Simulation summary

At the r²SCAN level, Ti2PtAuAl2 (P-6m2, No. 187) shows an ε_2 at 0.5 eV excluding the intraband (Drude) term of 29, an ε_2 at 0.75 eV excluding the intraband (Drude) term of 32, an ε_2 at 1 eV excluding the intraband (Drude) term of 34, an ε_2 at 1.25 eV excluding the intraband (Drude) term of 28, an ε_2 at 1.5 eV excluding the intraband (Drude) term of 23 and an ε_2 at 2 eV excluding the intraband (Drude) term of 20.

At the r²SCAN level, IrPtGa2 (P4/mmm, No. 123) shows an ε_2 at 3 eV excluding the intraband (Drude) term of 14 and an ε_2 at 5 eV excluding the intraband (Drude) term of 7.5.

At the r²SCAN level, Ce2Sc2Si2C (I4/mmm, No. 139) shows an ε_2 at 3 eV excluding the intraband (Drude) term of 11 and an ε_2 at 5 eV excluding the intraband (Drude) term of 7.3.

According to r²SCAN, Ba2Pt8Ge (Amm2, No. 38) has an ε_2 at 3 eV excluding the intraband (Drude) term of 13 and an ε_2 at 5 eV excluding the intraband (Drude) term of 5.9.

At the r²SCAN level, LaYNiIr (Amm2, No. 38) shows an ε_2 at 3 eV excluding the intraband (Drude) term of 14 and an ε_2 at 5 eV excluding the intraband (Drude) term of 6.8.

At the r²SCAN level, Sr2Rh4InAs3 (P-4m2, No. 115) shows an ε_2 at 3 eV excluding the intraband (Drude) term of 7.4 and an ε_2 at 5 eV excluding the intraband (Drude) term of 6.2.

According to r²SCAN, C40 VSi2 (P6422, No. 181) has an ε_2 at 3 eV excluding the intraband (Drude) term of 14 and an ε_2 at 5 eV excluding the intraband (Drude) term of 27.

At the r²SCAN level, LaAu2Ga2 (P4/nmm) shows an ε_2 at 3 eV excluding the intraband (Drude) term of 8.4 and an ε_2 at 5 eV excluding the intraband (Drude) term of 7.5.

At the r²SCAN level, MgGa12Al7 (R-3, No. 148) shows an ε_2 at 3 eV excluding the intraband (Drude) term of 8.0 and an ε_2 at 5 eV excluding the intraband (Drude) term of 1.8.

At the r²SCAN level, V6WCo (Pm-3, No. 200) shows an ε_2 at 3 eV excluding the intraband (Drude) term of 19 and an ε_2 at 5 eV excluding the intraband (Drude) term of 13.

According to r²SCAN, GdCdSn2 (P4/mmm, No. 123) has an ε_2 at 3 eV excluding the intraband (Drude) term of 13 and an ε_2 at 5 eV excluding the intraband (Drude) term of 6.9.

According to r²SCAN, TiPtZn2 (F-43m, No. 216) has an ε_2 at 0.5 eV excluding the intraband (Drude) term of 0.29, an ε_2 at 0.75 eV excluding the intraband (Drude) term of 0.14, an ε_2 at 1 eV excluding the intraband (Drude) term of 17, an ε_2 at 1.25 eV excluding the intraband (Drude) term of 37, an ε_2 at 1.5 eV excluding the intraband (Drude) term of 54 and an ε_2 at 2 eV excluding the intraband (Drude) term of 21.

At the r²SCAN level, CrFeRh2 (I-4m2) shows an ε_2 at 3 eV excluding the intraband (Drude) term of 25 and an ε_2 at 5 eV excluding the intraband (Drude) term of 6.6.

At the r²SCAN level, Y2MgIr4Sn3 (P-4m2, No. 115) shows an ε_2 at 3 eV excluding the intraband (Drude) term of 13 and an ε_2 at 5 eV excluding the intraband (Drude) term of 7.5.

According to r²SCAN, La3Mg3TlIn2 (P-62m, No. 189) has an ε_2 at 3 eV excluding the intraband (Drude) term of 9.5 and an ε_2 at 5 eV excluding the intraband (Drude) term of 5.8.

According to r²SCAN, LaRuC2 (Amm2) has an ε_2 at 3 eV excluding the intraband (Drude) term of 13 and an ε_2 at 5 eV excluding the intraband (Drude) term of 7.4.